Calculated properties

Compound; Symmetry; Functional; Remark; Result
In2NiO5; P-1; r²SCAN+U; the magnetic order is undecided; total magnetic moment 0.00 μB/formula unit
C2CrTi; R-3m; DFT (r2SCAN); the magnetic order is undecided; total magnetic moment per formula unit 1.78 μB
Ti7In3; C2/m; DFT (r2SCAN); -; total magnetic moment 0.00 μB/formula unit
BaBiSr; I4/mmm; r²SCAN+rVV10; -; magnetic moment 0.00 μB per formula unit
FeNi3; I4/mmm; DFT-PBE; -; net magnetic moment 4.58 μB/formula unit
Ba2Mn2OSb2; P6_3/mmc; r²SCAN+rVV10; -; magnetic moment per formula unit 0.00 μB
AgFe2S4; Fd-3m; DFT-PBEsol; not the ground state; total spin moment per formula unit 2.4 μB
CaMnTe2; C2/m; DFT-PBE; -; net magnetic moment 0.00 μB per formula unit